First-principles data

MACE-MPA-0 (a learned potential that was trained on PBE), at its own relaxed structure and not DFT's run on rock-salt CaSe (space group Fm-3m) finished: unit cell volume (Z = 4) = 213.2 Å³, volume per atom = 26.65 Å³
PET-OMat-S (machine-learned potential) run on Mg4VN4 (space group P-43m, No. 215) finished: unit cell volume = 111.8 Å³, number of atoms in the cell = 9
DFT-PBEsol run on barium aluminum tantalate (space group P4/mmm, No. 123) finished: volume of the conventional unit cell = 127.1 Å³, number of atoms in the cell = 10
HSE06+D3 run on famatinite-type In0.75Ga0.25As finished: volume of the unit cell = 414.4 Å³, number of atoms in the cell = 16, volume per atom = 25.90 Å³